Q: What does r²SCAN+U give for NaVSi2O6 in C2/c?
A: The conventional cell volume is 428.0 Å³ and the number of atoms in the cell is 40.

Q: What does r²SCAN give for Ni2Cu3 in R-3m?
A: The conventional cell volume (hexagonal axes) is 165.6 Å³ and the number of atoms in the cell is 15.

Q: What does GGA-PBEsol give for SnPbS2 in Imma?
A: The conventional cell volume (Z = 8) is 789.7 Å³.

Task: estimate the GGA-PBE result for SmNiGa in Pnma.
Answer: conventional cell volume (Z = 4) 225.4 Å³ and volume per atom 18.78 Å³

Q: What does r²SCAN give for Pd2CuAu3 in Cmmm?
A: The conventional cell volume is 375.6 Å³ and the number of atoms in the cell is 24.

Q: What does BLYP give for beta-LiAl in Fd-3m?
A: The conventional cell volume is 264.5 Å³ and the number of formula units Z is 8.

Task: estimate the r²SCAN result for Cu3AgCl4 in P-43m.
Answer: conventional cell volume 167.0 Å³ and number of formula units Z 1

Q: What does r²SCAN give for Ni7Ge in Fm-3m?
A: The conventional cell volume (Z = 4) is 345.9 Å³.

Q: What does r²SCAN+D3(BJ)-ATM give for Zn5S3SeTe in R3m?
A: The conventional cell volume (hexagonal axes) is 648.6 Å³, the number of atoms in the cell is 30 and the volume per atom is 21.62 Å³.

Task: estimate the r²SCAN result for MgTe in P42/mnm.
Answer: conventional cell volume 281.9 Å³ and number of formula units Z 4

Q: What does DFT-LDA give for YAu in Cmcm?
A: The conventional cell volume is 179.0 Å³ and the number of formula units Z is 4.

Task: estimate the HSE result for TiAu6Zn in P4/mmm (remark: doubtful: it relaxed to a cell whose proportions differ from the given one's by over 8%).
Answer: conventional cell volume 137.6 Å³, number of atoms in the cell 8 and volume per atom 17.20 Å³